DFT results

Li2GeTeO6 (R3, no. 146) by PET-OMat-S (machine-learned potential) → unit-cell volume (hexagonal axes) 293.2 Å³, number of formula units Z 3
Rb3LiSc2Cl9 (P-3m1) by r²SCAN+rVV10 → unit-cell volume (15 atoms) 383.1 Å³
CF-type CaAl2O4 by r²SCAN+rVV10 → volume of the unit cell (28 atoms) 261.0 Å³
Cs2O (R-3m, no. 166) by vdW-DF3-opt2 → cell volume (hexagonal axes, Z = 6) 586.3 Å³